{"formula": "tetragonal magnesium manganese nickel nitride (MgMnNi2N)", "sg": "P4/mmm, No. 123", "xc": "DFT (LDA)", "remark": "another spin order may be lower", "total moment μ_tot [μB per formula unit]": 1.17}